- orthorhombic TiY₂O₅, Mg on the Y site (MgY), 4c site (0.12, 0.25, 0.22): r2SCAN with HSE06 band edges (0/-1) acceptor level above the valence band 1.25 eV, (0/-1) acceptor level below the conduction band 3.94 eV
- AgZnGaTe3 in Cm, Al on Zn's site: r2SCAN+rVV10 with HSE06 band edges (+1/0) donor level above the valence band 0.96 eV, (+1/0) donor level below the conduction band 0.01 eV
- Cu2BeSiSe4 in I-42m, Al on Be's site: DD-RSH-CAM (remark: further charges may be stable) (+1/-1) transition level above the valence band 2.01 eV, (+1/-1) transition level below the conduction band 0.09 eV
- Al2Sn(BO3)2F2 in I41/amd, Mg on Al's site: r2SCAN with HSE06 band edges (remark: further charges may be stable) (0/-1) acceptor level above the valence band 1.65 eV, (0/-1) acceptor level below the conduction band 3.68 eV
- Sn₂OCN₂ in Pccn, No. 56, S on the N site (SN): r2SCAN with HSE06 band edges (remark: further charges may be stable) (+1/-1) transition level above the valence band 1.13 eV, (+1/-1) transition level below the conduction band 0.86 eV
- Zn₂HgSe₃ in Cc, No. 9, Se-on-Hg antisite (SeHg): r2SCAN+rVV10 with HSE06 band edges (remark: further charges may be stable) (+2/+1) double donor level above the valence band 0.07 eV, (+2/+1) double donor level below the conduction band 1.37 eV, (+1/0) donor level above the valence band 0.40 eV, (+1/0) donor level below the conduction band 1.04 eV, (0/-2) transition level above the valence band 1.37 eV, (0/-2) transition level below the conduction band 0.07 eV
- MgGeN₂ in I4̄2d, No. 122, vacancy on the N sublattice (VN): DD-RSH-CAM (+3/+2) triple donor level above the valence band 1.02 eV, (+3/+2) triple donor level below the conduction band 3.60 eV, (+2/+1) double donor level above the valence band 1.10 eV, (+2/+1) double donor level below the conduction band 3.51 eV, (+1/0) donor level above the valence band 3.32 eV, (+1/0) donor level below the conduction band 1.29 eV
- orthorhombic Zr₃N₄, C on the N site (CN), 4c site (0.36, 0.25, 0.48): HSE06 (+3/-1) transition level above the valence band 0.51 eV, (+3/-1) transition level below the conduction band 1.48 eV
- CuLa₃SiSe₇ in P6₃, No. 173, Si-on-Cu antisite (SiCu): r2SCAN+rVV10 with HSE06 band edges (remark: further charges may be stable) (+3/+2) triple donor level above the valence band 0.38 eV, (+3/+2) triple donor level below the conduction band 1.90 eV, (+2/+1) double donor level above the valence band 0.97 eV, (+2/+1) double donor level below the conduction band 1.31 eV, (+1/-1) transition level above the valence band 2.00 eV, (+1/-1) transition level below the conduction band 0.28 eV
- olivine-type Ca₂SiSe₄, vacancy on the Se sublattice (VSe), 8d site (0.17, 0.54, 0.26): DD-RSH-CAM (remark: further charges may be stable) (+2/+1) double donor level above the valence band 1.64 eV, (+2/+1) double donor level below the conduction band 2.57 eV, (+1/0) donor level above the valence band 1.89 eV, (+1/0) donor level below the conduction band 2.32 eV
- Si₂N₂O in Cmc2₁, No. 36, interstitial H atom (Hᵢ): HSE06 (+1/-1) transition level above the valence band 3.82 eV, (+1/-1) transition level below the conduction band 2.78 eV
- CdZn4Se5 in I-4m2, Fe on Zn's site, site 4e at 0 0 0.39: HSE06 (+1/0) donor level above the valence band 0.29 eV, (+1/0) donor level below the conduction band 1.82 eV
- BaPdTeO6 in P312, interstitial O: HSE06 (+1/0) donor level above the valence band 0.95 eV, (+1/0) donor level below the conduction band 2.37 eV
- Mg2Sn2As3P in C2, Mg vacancy: DD-RSH-CAM (remark: further charges may be stable) (+2/+1) double donor level above the valence band 0.52 eV, (+2/+1) double donor level below the conduction band 1.12 eV, (+1/0) donor level above the valence band 0.70 eV, (+1/0) donor level below the conduction band 0.94 eV, (0/-2) transition level above the valence band 0.80 eV, (0/-2) transition level below the conduction band 0.84 eV
- α-GaN, Sn–Sn complex (SnGa–SnGa): r2SCAN (+2/+1) double donor level above the valence band 2.39 eV
- rock-salt PbSe in Fm3̄m, No. 225, Li on the Pb site (LiPb): r2SCAN+rVV10 with HSE06 band edges (0/-1) acceptor level above the valence band 0.00 eV, (0/-1) acceptor level below the conduction band 0.72 eV
- BaGeOF₄ in Pbcm, No. 57, F-on-O antisite (FO): r2SCAN with HSE06 band edges (+1/-1) transition level above the valence band 4.41 eV, (+1/-1) transition level below the conduction band 1.87 eV
- petedunnite (CaZnSi2O6) in C2/c, Ca vacancy: r2SCAN with HSE06 band edges (remark: further charges may be stable) (-1/-2) double acceptor level above the valence band 1.86 eV, (-1/-2) double acceptor level below the conduction band 4.31 eV
- ZrHfCa₂O₆ in P2₁/c, No. 14, Al on the Hf site (AlHf): r2SCAN with HSE06 band edges (remark: further charges may be stable) (0/-1) acceptor level above the valence band 1.19 eV, (0/-1) acceptor level below the conduction band 4.67 eV
- Si-I, C–H complex (Cᵢ–Hᵢ): r2SCAN (+1/0) donor level above the valence band 0.32 eV, (0/-1) acceptor level above the valence band 0.81 eV
- C₂₀H₁₀BF₂N₃S₄ in P1̄, No. 2, vacancy on the N sublattice (VN), 2i site at (0.26, 0.86, 0.28): r2SCAN+rVV10 with HSE06 band edges (0/-1) acceptor level above the valence band 1.09 eV, (0/-1) acceptor level below the conduction band 1.30 eV
- ZnHgMg₂S₄ in I4̄2m, No. 121, La on the Hg site (LaHg): DD-RSH-CAM (remark: further charges may be stable) (+1/0) donor level above the valence band 3.48 eV, (+1/0) donor level below the conduction band 0.04 eV, (0/-1) acceptor level above the valence band 3.50 eV, (0/-1) acceptor level below the conduction band 0.02 eV
- orthorhombic Ag2SO4 in Fddd, N on O's site: HSE06 (+1/0) donor level above the valence band 0.40 eV, (+1/0) donor level below the conduction band 2.61 eV, (0/-1) acceptor level above the valence band 1.24 eV, (0/-1) acceptor level below the conduction band 1.77 eV
- bixbyite In₂O₃ in Ia3̄, No. 206, Mg–vacancy complex (MgIn–VIn): HSE06 (remark: the host may rearrange around Mg_In–v_In(+1)) (+1/0) donor level above the valence band 0.71 eV, (+1/0) donor level below the conduction band 1.90 eV
- Y(BH4)3 in Fm-3c, Hf on Y's site: HSE06 (+1/0) donor level above the valence band 4.75 eV, (+1/0) donor level below the conduction band 1.14 eV
- BeNa₂SiO₄ in P2₁/c, No. 14, Si self-interstitial (Siᵢ): r2SCAN with HSE06 band edges (+2/0) transition level above the valence band 4.25 eV, (+2/0) transition level below the conduction band 2.28 eV, (0/-1) acceptor level above the valence band 5.03 eV, (0/-1) acceptor level below the conduction band 1.49 eV
- CdCu₂GeSe₂S₂ in C2, No. 5, vacancy on the Cu sublattice (VCu): r2SCAN with HSE06 band edges (0/-1) acceptor level above the valence band 0.05 eV, (0/-1) acceptor level below the conduction band 1.15 eV
- Cd4Te3Se in Pmm2, Se vacancy: HSE06 (remark: further charges may be stable) (+2/0) transition level above the valence band 0.92 eV, (+2/0) transition level below the conduction band 0.47 eV
- 2H-WSe₂, Ga on the W site (GaW): HSE06 (remark: further charges may be stable) (0/-1) acceptor level above the valence band 0.59 eV, (0/-1) acceptor level below the conduction band 0.93 eV
- Ba₃NF₃ in P2₁/m, No. 11, interstitial H atom (Hᵢ): HSE06 (+1/-1) transition level above the valence band 1.82 eV, (+1/-1) transition level below the conduction band 0.46 eV
- YLa₃O₆ in R3̄, No. 148, vacancy on the O sublattice (VO), crystallographic site 18f, atomic coordinates (0.03, 0.21, 0.41): DD-RSH-CAM (remark: further charges may be stable) (+2/+1) double donor level above the valence band 3.83 eV, (+2/+1) double donor level below the conduction band 2.87 eV, (+1/0) donor level above the valence band 5.04 eV, (+1/0) donor level below the conduction band 1.66 eV
- C₁₀H₆N₂O₄ in P1̄, No. 2, vacancy on the O sublattice (VO), 2i site at (0.29, 0.43, 0.92): DD-RSH-CAM (+1/0) donor level above the valence band 0.95 eV, (+1/0) donor level below the conduction band 3.12 eV